With r²SCAN, we obtain for CoBe7 in Fm-3m a formation energy from the elements of -0.04 eV/atom. With r²SCAN, we obtain for MgZrIrIn in F-43m (remark: signs depend on the cell's orientation) a r41 (electronic contribution) of 0.34 pm/V. With r²SCAN, we obtain for the (001) surface plane of lithium calcium germanate in I-42m (top layer a half layer of Li, then 2 O, from the bulk band edges) a surface ionisation energy of 5.34 eV. Calculations on TcAg2Zn in P4/nmm (spin polarisation off) with r²SCAN yield a V/N of 15.7 Å³/atom. With r²SCAN+D3(BJ), we obtain for a two-dimensional (2D) nanosheet of Hf3Zr2Se10 in C2/m (1-layer) an energy of cleavage of 0.35 J m-2. With r²SCAN with spin–orbit coupling, we obtain for K2PdCl4 in P4/mmm an intrinsic thermopower at 900 K with a scattering rate proportional to the density of states of -884 μV K⁻¹. Calculations on the point defect La_Ca in CaAcAgTe3 in P21/m with r²SCAN+rVV10 with HSE06 band edges yield a (1+/0) level relative to the valence band maximum of 1.45 eV and a (1+/0) level's depth below the conduction band minimum of 0.03 eV. With r²SCAN, we obtain for CaIrSb2 in P4/nmm a L* of 78, a CIE 1976 a* coordinate of -7, a yellowness (b*) of 8 and a C*ab of 11. With r²SCAN, we obtain for garnet-type Ca3Ge3V2O12 a 4-phonon to total scattering rate ratio for heat-carrying modes (phonon BTE, r2SCAN, 300 K) of 4.0 %. Calculations on CuMg5O6 in C2/m with r²SCAN yield a net magnetization of 0.00 μB/atom. Calculations on Ta2Ni9Zn in P4/mmm with r²SCAN yield a V/N of 11.7 Å³/atom. Calculations on the (11-20) surface plane of Pb4GeTe5 in R-3m (d_slab = 8.9 Å) with optB88-vdW yield a surface ionisation energy of 4.79 eV. With r²SCAN, we obtain for AgZnAsS3 in Cc a ⟨V_Bader⟩(Ag) of 21.1 Å3, a ⟨V_Bader⟩(Zn) of 13.3 Å3, a ⟨V_Bader⟩(As) of 18.2 Å3 and a ⟨V_Bader⟩(S) of 24.4 Å3. Calculations on PtRh5Te12 in C2/m with r²SCAN+rVV10 yield a plasma energy ħω_p of 3.42 eV, a r.m.s. Fermi speed of 5.01 ×10⁵ m/s, a ρλ of 22.7 ×10⁻¹⁶ Ω m², an ωp,min of 1.94 eV, a maximum plasma frequency of 4.01 eV and a ρλ along the most favorable axis of 16.7 ×10⁻¹⁶ Ω m². With r²SCAN, we obtain for Co3Sn5Sb in P2/m a V/N of 21.4 Å³/atom. With r²SCAN+rVV10, we obtain for Pt5Se4 (001) [P21/c] grown on Ca3PN (110) [Pm-3m] (remark: this method failed a lab check: work of separation) a W_sep of 1.57 J m-2. With r²SCAN, we obtain for La2Pt4Ga3Ge in P-4m2 a reflectance (λ = 450 nm) of 47 %, a reflectance (λ = 550 nm) of 48 %, a reflectance (λ = 633 nm) of 58 % and a reflectance (λ = 650 nm) of 60 %. Calculations on Sc4Ag in I4/mmm with r²SCAN yield a width of the hyperbolic region of 0.00 eV and a mean ε2 over 800–2500 nm (interband only, no Drude term) of 29. Calculations on chromatite (calcium chromate) with r²SCAN yield an elastic constant C11 of 150 GPa, an elastic constant C12 of 22.6 GPa, an elastic constant C13 of 47.9 GPa, an elastic constant C33 of 193 GPa, an elastic constant C44 of 35.2 GPa and an elastic constant C66 of 7.3 GPa. With r²SCAN, we obtain for La2MnIr3Ge4 in P-4m2 an Ir 5d PDOS per atom integrated over occupied states of 8.1, an iridium 5d band centre (filled states only, Fermi level at zero) of -2.82 eV, a Ge 4s PDOS per atom integrated over occupied states of 1.4, a germanium 4s band centre (filled states only, Fermi level at zero) of -9.17 eV, a Ge 4p PDOS per atom integrated over occupied states of 2.9 and a germanium 4p band centre (filled states only, Fermi level at zero) of -3.56 eV. Calculations on ZnGeSe3 in R-3 with LDA (remark: doubtful: it relaxed to a cell whose proportions differ from the given one's by over 8%) yield a softest optical mode frequency at q = 0 (negative if unstable) of 54.00 cm^-1. With HSE06 with spin–orbit coupling, we obtain for mobile electrons in Cu2GaAlTe4 in I-42m a Seebeck coefficient at 600 K and a carrier concentration of 1e+18 cm⁻³ of -463 μV K⁻¹, a Seebeck coefficient at 600 K and a carrier concentration of 1e+19 cm⁻³ of -270 μV K⁻¹ and a Seebeck coefficient at 600 K and a carrier concentration of 1e+20 cm⁻³ of -112 μV K⁻¹. Calculations on Au5Zn4 in Immm with r²SCAN yield a V/N of 16.0 Å³/atom. Calculations on the (312) surface of Sc2Os in I4/mcm with r²SCAN yield a workfunction of 3.61 eV.